Calculated properties

| Compound | Symmetry | Case | Functional | Formation energy from the elements [eV/atom] | measured |
|---|---|---|---|---|---|
| AgCr$_{2}$O$_{7}$ | Cmcm | - | r²SCAN+U | -1.29 | - |
| LiIr$_{2}$Sn | Fm$\bar{3}$m | - | PBEsol | -0.24 | - |
| Na$_{3}$Ti$_{2}$ReO$_{9}$ | P2$_{1}$/c | non-spin-polarized | r2SCAN | -2.51 | - |
| CdZn$_{2}$S$_{3}$ | P3m1 | - | PBEsol | -0.72 | - |
| InSe | Pnnm | - | r2SCAN | -0.65 | InSe (rhombohedral, R3m): formation enthalpy = -118 kJ/mol (298 K) |
| CsTl$_{7}$(TeO$_{3}$)$_{4}$ | Pc | - | r²SCAN+rVV10 | -1.10 | - |
| AgV3O7 | C2 | - | PBE | -2.05 | - |
| Y$_{4}$ScGaGe$_{2}$ | Cmcm | - | r2SCAN | -0.80 | - |
| NaScHfO$_{4}$ | Amm2 | - | r2SCAN | -3.33 | - |
| YPdGe | Imm2 | - | r2SCAN | -1.05 | - |
| SiS$_{2}$ | I4$_{1}$22 | - | HSE06+D3 | -0.72 | SiS2 (Ibam): formation enthalpy = -250.6 kJ/mol (298 K) |
| Ni$_{2}$Pt$_{2}$GeSi$_{3}$ | Pm | superlattice with 1/1 periodicity | MACE-MPA-0 (machine-learned potential) | -0.54 | - |
| LiYZnBi$_{2}$ | P3m1 | - | r2SCAN | -0.59 | - |
| TaMoN$_{2}$ | P6$_{3}$/mmc | - | MACE-MPA-0 (machine-learned potential) | -0.69 | - |
| KHTeOF$_{4}$ | P2$_{1}$ | - | r²SCAN+rVV10 | -2.22 | - |
| Ba$_{2}$InO$_{3}$Br | P6$_{3}$/mmc | - | r2SCAN | -2.42 | - |
| Hg(SCN)Cl | Pnma | - | r²SCAN+D4 | -0.07 | - |
| AlSb$_{3}$O$_{3}$F$_{6}$ | R$\bar{3}$ | - | r2SCAN | -2.44 | - |
| LaPb$_{2}$Sn$_{2}$ | C2/m | - | r²SCAN+rVV10 | -0.36 | - |
| PBr$_{3}$ | Pnma | - | r²SCAN+D4 | -0.40 | - |
| YInN$_{2}$ | P3m1 | - | MACE-MPA-0 (machine-learned potential) | -0.75 | - |
| NeArAs4O6 | P6/mmm | - | vdW-DF3-opt2 | -0.97 | - |
| LuAgSe$_{2}$ | R3m | - | r2SCAN | -1.32 | - |
| Mo$_{3}$B$_{2}$C | Cmmm | - | r2SCAN | -0.34 | - |